Simulation summary

Formula  Space group  Case  Method  Result
copper germanide (Cu4Ge)  I4/m, no. 87  -  r2SCAN  ΔE_hull 20 meV/atom; cohesive energy E_c 3.87 eV/atom; DOS at E_F 0.25 per eV per atom; bare Sommerfeld coefficient 2.95 mJ/(mol K²); ρ 8.92 g cm⁻³
barium silicide (BaSi6)  Im-3m, no. 229  -  r2SCAN  ΔE_hull 76 meV/atom; cohesive energy E_c 4.41 eV/atom; DOS at E_F 0.28 per eV per atom; bare Sommerfeld coefficient 4.55 mJ/(mol K²); ρ 3.31 g cm⁻³
CaMg13 intermetallic  Fm-3c, no. 226  -  r2SCAN  ΔE_hull 57 meV/atom; cohesive energy E_c 1.71 eV/atom; DOS at E_F 0.28 per eV per atom; bare Sommerfeld coefficient 9.2 mJ/(mol K²); ρ 1.67 g cm⁻³
titanium rhodium cobalt germanide (TiRhCoGe)  R3m, no. 160  ε_biax = -0.8% in the (0001) plane  PBEsol+DMFT  Sommerfeld coefficient γ 36.476 mJ/(mol K²)
magnesium tantalum nitride (Mg2TaN3)  C2/c, no. 15  -  r2SCAN  C_v(50 K) 10.2 J/(mol K); C_v(100 K) 34.2 J/(mol K); C_v(200 K) 80.4 J/(mol K); C_v(298 K) 107.4 J/(mol K); C_v(600 K) 136.2 J/(mol K); C_v(1000 K) 144.6 J/(mol K)
Ag6Zn5Al intermetallic  Cmmm, no. 65  -  r2SCAN  ΔE_hull 20 meV/atom; cohesive energy E_c 2.38 eV/atom; DOS at E_F 0.23 per eV per atom; bare Sommerfeld coefficient 6.5 mJ/(mol K²); ρ 8.90 g cm⁻³
MgYPdRh intermetallic  F-43m, no. 216  -  PBEsol  wavenumber of the lowest-lying optical phonon at the Brillouin zone centre (negative if imaginary) 114.8 1/cm; average linear thermal expansion coefficient at 300 K 12.71 10⁻⁶/K; mode-averaged Grüneisen parameter at T = 300 K 1.875; C_p at 300 K 98.12 J/(mol K); entropy at 298.15 K 145.40 J/(mol K)
CuCo4S8  F-43m  -  r2SCAN  ΔE_hull 64 meV/atom; cohesive energy E_c 4.00 eV/atom; DOS at E_F 0.66 per eV per atom; bare Sommerfeld coefficient 20.3 mJ/(mol K²); ρ 4.49 g cm⁻³
TaRu2Ti intermetallic  Fm-3m, no. 225  -  PBEsol+DMFT  Sommerfeld coefficient γ 8.796 mJ/(mol K²)
Na2PdCl4  P4/ncc  -  r2SCAN  S_vib(50 K) 34.3 J/(mol K); S_vib(100 K) 93.1 J/(mol K); S_vib(200 K) 186.2 J/(mol K); S_vib(298 K) 249.9 J/(mol K); S_vib(600 K) 367.5 J/(mol K); S_vib(1000 K) 455.7 J/(mol K)
ZrRuPtZn intermetallic  F-43m, no. 216  -  r2SCAN  ΔE_hull 0.0 meV/atom; cohesive energy E_c 5.49 eV/atom; DOS at E_F 0.10 per eV per atom; bare Sommerfeld coefficient 0.96 mJ/(mol K²); ρ 11.94 g cm⁻³; DFT+SOC formation energy -0.694 eV/atom
sodium manganese telluride (Na2MnTe2)  Ibam, no. 72  -  r2SCAN+rVV10  S_vib(50 K) 36.0 J/(mol K); S_vib(100 K) 89.5 J/(mol K); S_vib(200 K) 164.0 J/(mol K); S_vib(298 K) 211.5 J/(mol K); S_vib(600 K) 297.0 J/(mol K); S_vib(1000 K) 360.5 J/(mol K)